First-principles data

Mn4Ni4Pt5 in I4/m / r²SCAN / nearest-neighbour spacing d(Ni–Ni): 2.39 Å / shortest Mn–Pt bond length: 2.58 Å